Calculated properties

Bi2WO7 (space group I4mm) by r²SCAN+rVV10 -> calculated density 7.14 g cm⁻³, decomposition energy ΔEd (compound minus competing phases) 309 meV atom⁻¹, cohesive energy (E_coh) 4.75 eV/atom, total density of states (TDOS) at EF 0.08 per eV per atom
ZnGaAsS (space group R3m) by r²SCAN+rVV10 -> calculated density 4.78 g cm⁻³, decomposition energy ΔEd (compound minus competing phases) 41 meV atom⁻¹, cohesive energy (E_coh) 3.38 eV/atom
Ti5Mn4Ga (space group P4/mmm) by PBEsol -> calculated density 6.63 g cm⁻³, decomposition energy ΔEd (compound minus competing phases) 5 meV atom⁻¹, total density of states (TDOS) at EF 0.78 per eV per atom
Hf2Ni5N (space group Pm) by r2SCAN -> calculated density 11.45 g cm⁻³, decomposition energy ΔEd (compound minus competing phases) 89 meV atom⁻¹, cohesive energy (E_coh) 5.75 eV/atom, total density of states (TDOS) at EF 0.55 per eV per atom
Ba3LaAlSiO8 (space group Pc) by r2SCAN -> calculated density 5.58 g cm⁻³, decomposition energy ΔEd (compound minus competing phases) 25 meV atom⁻¹, cohesive energy (E_coh) 6.24 eV/atom
CoZn2Al6 (space group P-62m) by r2SCAN -> calculated density 4.41 g cm⁻³
Sc3SiN2 (space group P6_3/mmc) by r2SCAN -> calculated density 3.83 g cm⁻³, decomposition energy ΔEd (compound minus competing phases) 98 meV atom⁻¹, cohesive energy (E_coh) 6.03 eV/atom, total density of states (TDOS) at EF 0.18 per eV per atom
TlBiO2 (space group C2/c) by r2SCAN -> calculated density 8.43 g cm⁻³, decomposition energy ΔEd (compound minus competing phases) 20 meV atom⁻¹, cohesive energy (E_coh) 3.56 eV/atom
olivine-type Mg2SnS4 by r2SCAN -> calculated density 3.21 g cm⁻³, decomposition energy ΔEd (compound minus competing phases) 10 meV atom⁻¹, cohesive energy (E_coh) 3.80 eV/atom; vs expt.: density = 3.237 g/cm³ (orthorhombic, single crystal, calculated from X-ray cell)
BCl3 (space group P63/m) by rev-vdW-DF2 -> calculated density 1.92 g cm⁻³, decomposition energy ΔEd (compound minus competing phases) -385 meV atom⁻¹; vs expt.: BCl3 (hexagonal, P63): density = 1.8 g/cm³ (calculated from unit cell)
melt-quenched amorphous As-Te-Se (30 at.% Te and 21 at.% Se, balance As) by r²SCAN+rVV10 (remark: a learned potential made the glass) -> mass density (ρ) 4.960 g cm⁻³, elastic modulus (E) 18.292 GPa, mean coordination number 2.517, average nearest-neighbor bond length 2.550 Å, energy of formation 0.068 eV/atom
Lu3Pd4Si4 (space group Immm), NSP calculation by r²SCAN+rVV10 -> calculated density 9.16 g cm⁻³, cohesive energy (E_coh) 5.55 eV/atom, total density of states (TDOS) at EF 0.504 per eV per atom
U2Os3Al (space group R-3m) by r2SCAN -> calculated density 17.19 g cm⁻³, decomposition energy ΔEd (compound minus competing phases) 9 meV atom⁻¹, cohesive energy (E_coh) 6.78 eV/atom, total density of states (TDOS) at EF 1.14 per eV per atom
MoCuSi2 (space group C2/m) by r2SCAN -> calculated density 6.93 g cm⁻³, decomposition energy ΔEd (compound minus competing phases) 33 meV atom⁻¹, cohesive energy (E_coh) 5.04 eV/atom, total density of states (TDOS) at EF 0.16 per eV per atom
amorphous Fe79B16C5 by r2SCAN (remark: a learned potential made the glass) -> mass density (ρ) 7.34 g cm⁻³
scheelite-type CaZnF4 by r2SCAN -> calculated density 3.97 g cm⁻³, decomposition energy ΔEd (compound minus competing phases) 13 meV atom⁻¹, cohesive energy (E_coh) 4.58 eV/atom
Ca4MgSe5 (space group I4/m) by r2SCAN -> calculated density 3.85 g cm⁻³, decomposition energy ΔEd (compound minus competing phases) 27 meV atom⁻¹, cohesive energy (E_coh) 4.40 eV/atom
ScPtP (space group Pnma) by r2SCAN -> calculated density 9.50 g cm⁻³, decomposition energy ΔEd (compound minus competing phases) -10 meV atom⁻¹, cohesive energy (E_coh) 5.72 eV/atom, total density of states (TDOS) at EF 0.05 per eV per atom
AlGe2P (space group Pmm2) by r2SCAN -> calculated density 3.89 g cm⁻³, decomposition energy ΔEd (compound minus competing phases) 32 meV atom⁻¹, cohesive energy (E_coh) 4.02 eV/atom
hexagonal Co2Ge (space group P6_3/mmc) by r2SCAN -> calculated density 9.16 g cm⁻³, decomposition energy ΔEd (compound minus competing phases) 138 meV atom⁻¹, cohesive energy (E_coh) 4.38 eV/atom, total density of states (TDOS) at EF 0.62 per eV per atom; vs expt.: density = 8.91 g/cm³ (hexagonal)
a-Zr-Ir-Ti (34 at.% Ir and 6 at.% Ti, balance Zr) by r2SCAN (remark: a learned potential made the glass) -> mass density (ρ) 10.295 g cm⁻³, mean coordination number 12.29, average nearest-neighbor bond length 3.048 Å, energy of formation -0.631 eV/atom
Ba2V5SbAs4 (space group I4/m) by r2SCAN -> calculated density 5.38 g cm⁻³, decomposition energy ΔEd (compound minus competing phases) 115 meV atom⁻¹, cohesive energy (E_coh) 4.17 eV/atom, total density of states (TDOS) at EF 0.18 per eV per atom
Ba2MnPt2 (space group P-3m1) by r²SCAN+rVV10 -> calculated density 7.37 g cm⁻³, decomposition energy ΔEd (compound minus competing phases) 72 meV atom⁻¹, cohesive energy (E_coh) 4.68 eV/atom, total density of states (TDOS) at EF 0.22 per eV per atom
C13H17BrO3 (space group P21) by r²SCAN+rVV10 (remark: elastically unstable) -> calculated density 1.59 g cm⁻³
La4S2I3 (space group P-3m1) by r²SCAN+rVV10 -> calculated density 5.77 g cm⁻³, decomposition energy ΔEd (compound minus competing phases) 18 meV atom⁻¹, cohesive energy (E_coh) 4.99 eV/atom, total density of states (TDOS) at EF 0.60 per eV per atom
Y3S4 (space group R3m) by vdW-DF-cx -> calculated density 3.98 g cm⁻³, decomposition energy ΔEd (compound minus competing phases) 153 meV atom⁻¹, total density of states (TDOS) at EF 0.23 per eV per atom
SrMnSb2 (space group P4/nmm) by r2SCAN -> calculated density 5.63 g cm⁻³, decomposition energy ΔEd (compound minus competing phases) -31 meV atom⁻¹, cohesive energy (E_coh) 3.28 eV/atom, total density of states (TDOS) at EF 0.16 per eV per atom
TiNb6Mo (space group Cmmm) by r2SCAN -> calculated density 8.29 g cm⁻³
K3NdSi2O7 (space group P6_3/mcm) by r2SCAN -> calculated density 3.33 g cm⁻³
PrMn2O5 (space group Pbam) by r²SCAN+U -> calculated density 5.81 g cm⁻³, decomposition energy ΔEd (compound minus competing phases) -71 meV atom⁻¹; vs expt.: density = 5.9 g/cm³ (X-ray)
Cs3Al3OSe4S (space group P-1) by r2SCAN -> calculated density 3.57 g cm⁻³, cohesive energy (E_coh) 4.02 eV/atom
Cu2Co3O4 (space group Pca2_1) by r²SCAN+U -> calculated density 5.64 g cm⁻³, decomposition energy ΔEd (compound minus competing phases) 40 meV atom⁻¹